Computed values

Ba2 Ca1 Fe1 O6 (Fm-3m) was studied in r²SCAN+U, where its energy above the ground-state hull equals 76 meV/atom, its N(E$_{F}$) equals 0.44 per eV per atom, its γ$_{bare}$ equals 10.4 mJ/(mol K²) and its ρ$_{calc}$ equals 5.55 g/cm^3.

Within r2SCAN, Fe5 Mn1 Ta6 (Immm) is found to have an energy above the ground-state hull of 48 meV/atom, an E$_{coh}$ per atom of 6.24 eV atom⁻¹, a N(E$_{F}$) of 0.67 per eV per atom, a γ$_{bare}$ of 19.0 mJ/(mol K²), a ρ$_{calc}$ of 13.74 g/cm^3 and an energy of formation including the spin-orbit interaction of -0.063 eV atom⁻¹.